## PdCaAsO₆ (space group P312, No. 149)
r2SCAN meta-GGA results
remark: may be too low, without LO-TO splitting
high-frequency edge of the phonon DOS: 699 cm-1

## inverse trirutile MoCr₂O₆
r2SCAN+U results
high-frequency edge of the phonon DOS: 811 cm-1
phonon band center: 410 cm-1
θ_D (from mean phonon frequency): 787 K
largest phonon band gap: 31 cm-1
E_ZPE: 76.3 meV/atom
mass-specific isochoric heat capacity at 298 K: 0.545 J/g·K

## Co₂B (space group I4/mcm, No. 140)
r2SCAN meta-GGA results
high-frequency edge of the phonon DOS: 551 cm-1
phonon band center: 316 cm-1
θ_D (from mean phonon frequency): 606 K
largest phonon band gap: 64 cm-1
E_ZPE: 58.7 meV/atom
mass-specific isochoric heat capacity at 298 K: 0.473 J/g·K